C16H10FNOS in P-1 | r2SCAN+rVV10 | hole mass mh at 6° off the b-axis 2.4 m0 | mh at 8° to the (001) plane normal 10 m0 | hole mass 8° off the bc-plane normal 17 m0